DFT results

crystal	space group	method	result
Ba2NbN3	No. 15	HSE	conventional cell volume (48 atoms) 962.4 Å³
SrSb2O6	No. 12	HSE	conventional cell volume (18 atoms) 270.0 Å³; volume per atom 15.00 Å³
Ti3Pt3Ge2Si	No. 156	GGA-PBEsol	conventional cell volume (Z = 1) 153.5 Å³
LaCr2SiGeC	P4mm	MACE-MPA-0 (machine-learned potential)	conventional cell volume 90.52 Å³; number of atoms in the cell 6; volume per atom 15.09 Å³
Cu2GeCl6	R-3	DFT-LDA	conventional cell volume (hexagonal axes) 516.2 Å³; number of atoms in the cell 27; volume per atom 19.12 Å³
Li2LaV2O6	No. 123	r²SCAN	conventional cell volume 117.0 Å³; number of atoms in the cell 11
Sc12Ni6Zn	No. 204	r²SCAN	conventional cell volume 717.4 Å³; number of atoms in the cell 38
Ga3InN4	No. 160	CHGNet 0.3.0 (machine-learned potential)	conventional cell volume (hexagonal axes) 304.7 Å³; number of formula units Z 3